monoclinic Ca₅MnS₆ (No. 12) / r²SCAN / bulk over shear modulus 1.53 / longitudinal sound speed 6.56 km/s / transverse sound speed 3.88 km/s / mean sound speed 4.29 km/s / Debye temperature 455 K / minimum lattice thermal conductivity 1.0 W/(m K)
Ca3TeSe2 (Immm) / r2SCAN+rVV10 / bulk over shear modulus 1.48 / longitudinal sound speed 4.80 km/s / transverse sound speed 2.86 km/s / mean sound speed 3.17 km/s / Debye temperature 311 K / minimum lattice thermal conductivity 0.64 W/(m K)
monoclinic C₁₃H₉BF₂N₂O (No. 9) / r2SCAN+rVV10 / bulk over shear modulus 1.76 / longitudinal sound speed 3.38 km/s / transverse sound speed 1.92 km/s / mean sound speed 2.13 km/s / Debye temperature 298 K / minimum lattice thermal conductivity 0.88 W/(m K)
tetragonal Sc₄MnRu₅ (No. 123) / r²SCAN (remark: metallic, and in good metals electrons carry most of the heat) / bulk over shear modulus 2.21 / longitudinal sound speed 5.69 km/s / transverse sound speed 3.02 km/s / mean sound speed 3.38 km/s / Debye temperature 402 K / minimum lattice thermal conductivity 1.0 W/(m K)